| compound | symmetry | method | result |
|---|---|---|---|
| Ag2PdMo | P21/m | r²SCAN | volume of the conventional unit cell (Z = 12) 781.4 Å³; volume per atom 16.28 Å³ |
| YPS | P4/nmm | r²SCAN | volume of the conventional unit cell 116.5 Å³; number of atoms in the cell 6 |
| Sn4Fe4Os3RuZr4 | P-43m | GGA-PBEsol | volume of the conventional unit cell 251.1 Å³; number of formula units Z 1 |
| In2Zn2Sc2YLa | P-4m2 | r2SCAN+SOC | volume of the conventional unit cell (8 atoms) 191.7 Å³ |
| SnHf4S6Se4 | P3m1 | BEEF-vdW | volume of the conventional unit cell (Z = 1) 387.7 Å³ |
| SnReS2Se2 | P3m1 | DFT-LDA | volume of the conventional unit cell (6 atoms) 120.8 Å³ |
| VTaC2 | R-3m | GGA-PBEsol | volume of the conventional unit cell (hexagonal axes) 118.7 Å³; number of atoms in the cell 12 |
| tetragonal FeSe | - | r2SCANh | volume of the conventional unit cell 91.36 Å³; number of atoms in the cell 4; volume per atom 22.84 Å³ |
| CuF2 | P42/mnm | HSE | volume of the conventional unit cell (Z = 2) 68.01 Å³ |
| Ni2RhTa | P4/mmm | PET-OMat-S (machine-learned potential) | volume of the conventional unit cell 52.83 Å³; number of formula units Z 1; volume per atom 13.21 Å³ |
| Zn2CoTi | F-43m | r²SCAN | volume of the conventional unit cell (16 atoms) 214.1 Å³ |
| MgB2H2 | P-3m1 | GGA-PBE | volume of the conventional unit cell 34.50 Å³; number of formula units Z 1 |
| HgCo4Sc3 | R-3m | GGA-PBEsol | volume of the conventional unit cell (hexagonal axes, Z = 3) 345.3 Å³; volume per atom 14.39 Å³ |
| L10 ZnPt | P4/mmm | GGA-PBE | volume of the conventional unit cell (2 atoms) 29.34 Å³ |
| CdLi2SiS4 | I-42m | r2SCAN+rVV10 | volume of the conventional unit cell (Z = 2) 322.9 Å³ |
| MoBaS4 | I41/a | r²SCAN | volume of the conventional unit cell (24 atoms) 686.8 Å³ |
| Hg2CdTe3 | C2 | r²SCAN | volume of the conventional unit cell (Z = 2) 395.2 Å³ |
| Mg3Co2 | P4132 | r²SCAN | volume of the conventional unit cell (Z = 4) 311.8 Å³ |
| GaNiTlF6 | P312 | r²SCAN | volume of the conventional unit cell 143.2 Å³; number of formula units Z 1 |
| RuTiSi | Pnma | PET-OMat-S (machine-learned potential) | volume of the conventional unit cell (12 atoms) 174.8 Å³; volume per atom 14.56 Å³ |
| Ni3CuO4 | Pm-3m | r2SCAN+U | volume of the conventional unit cell (8 atoms) 73.20 Å³; volume per atom 9.150 Å³ |
| Ga2AsBi | P3m1 | GGA-PBE | volume of the conventional unit cell 114.0 Å³; number of formula units Z 1 |
| Al4Ga2PdCa | P4/mmm | r²SCAN | volume of the conventional unit cell 148.4 Å³; number of atoms in the cell 8 |
| Pb2ZrSnO6 | Pmm2 | GGA-PBEsol | volume of the conventional unit cell (Z = 1) 140.8 Å³ |
| ZnNaCs2F6 | Fm-3m | r²SCAN | volume of the conventional unit cell (40 atoms) 658.5 Å³; volume per atom 16.46 Å³ |
| Ir4Pd4Ge | I4/mmm | r²SCAN | volume of the conventional unit cell (Z = 2) 260.6 Å³ |
| Zr2HfO6 | P-3m1 | SevenNet-l3i5+D3(BJ) (machine-learned potential) | volume of the conventional unit cell (9 atoms) 99.39 Å³; volume per atom 11.04 Å³ |
| In2TaAlB8 | P6/mmm | r2SCAN+SOC | volume of the conventional unit cell 136.1 Å³; number of formula units Z 1 |
| Sn4PbSeTe4 | I4mm | HSE | volume of the conventional unit cell 641.0 Å³; number of formula units Z 2; volume per atom 32.05 Å³ |
| Zn2InSbN4 | I-4 | r2SCAN+rVV10 | volume of the conventional unit cell 214.1 Å³; number of atoms in the cell 16; volume per atom 13.38 Å³ |
| CaBe(CO3)2 | C2 | r²SCAN | volume of the conventional unit cell (20 atoms) 253.0 Å³ |
| AlNaO2 | Fd-3m | PW91 | volume of the conventional unit cell (32 atoms) 518.4 Å³; volume per atom 16.20 Å³ |